formula  symmetry  theory  result
monoclinic ordered Na1.5Li0.5MnO3  C2/m, no. 12  r2SCAN+U  calculated E_g (direct) 2.59 eV
orthorhombic VCr2Mn  Immm, no. 71  r²SCAN  ε′(633 nm) 10; ε_2 at 633 nm 28